NbMo3S2Se6 (P3m1, trigonal) by LDA -> volume 19.1 Å3/atom
LaPtZnGa2 (Imm2, orthorhombic) by r²SCAN -> bulk modulus K 97 GPa
Eu2VSbO7 (Ima2) by r²SCAN -> Drude plasma frequency 0.52 eV, Fermi-surface rms average of v_F 0.34 ×10⁵ m/s, product of electrical resistivity ρ and carrier mean free path λ 72.0 ×10⁻¹⁶ Ω m², smallest principal plasma frequency 0.33 eV, maximum Drude plasma frequency 0.69 eV, figure of merit ρλ along the optimal transport axis 48.1 ×10⁻¹⁶ Ω m²
Ag2Ga2STe3 (C2, monoclinic), external pressure of 3 GPa by PET-MAD-S 1.6 (machine-learned potential) (remark: without LO-TO splitting) -> highest Γ-point phonon frequency 334 cm-1
C12H17PS (P1, triclinic) by r2SCAN+rVV10 -> avg. Bader charge (C) -0.16 e, avg. Bader charge (H) 0.03 e, avg. Bader charge (P) 2.42 e, avg. Bader charge (S) -1.07 e
Sr2InRuO6 (C2/m, monoclinic) by r2SCAN+SOC -> magnetic anisotropy energy density 0.17 MJ/m³, anisotropy energy E_ani 0.14 meV per magnetic atom
non-crystalline (In2O3)0.57(Ga2O3)0.43 by r²SCAN (remark: a learned potential made the glass) -> static dielectric constant ε_0 13.641
KPbRhO4 (Imma, orthorhombic) by r2SCAN shifted to the HSE06 gap -> calculated excess of the optical onset over the energy gap 0.06 eV, absorption threshold for vertical transitions at α = 10 μm⁻¹ 1.82 eV, α_direct at λ = 589 nm 44 per μm, ideal solar conversion efficiency of a 0.5 micron thick PV cell without phonon-assisted absorption 28.8 %
amorphous As5Te50Se45 by r2SCAN with HSE06's shift (remark: a learned potential made the glass) -> refractive index at a wavelength of 1550 nm 4.112
NaLuAs2O7 (C2, monoclinic) by r2SCAN+D3(BJ) -> mean clamped-ion dielectric constant 2.957, n_∞ (orientational average) 1.720
NaYSiO4 (Pnma) by PBEsol, at the ground state's structure -> estimated depth of the Ce³⁺ 5d level below the conduction band edge 0.10 eV
Fr2LiCrCl6 (P-3m1, trigonal) by r2SCAN+U+rVV10 -> calculated direct band gap 3.11 eV, calculated band gap including spin-orbit coupling 3.03 eV